MnP-type PdGe (Pnma), dilute P solute / r2SCAN meta-GGA (remark: it replaces Ge; with a chemical potential of -0.11 eV for the replaced atom) / heat of solution from its element: 0.17 eV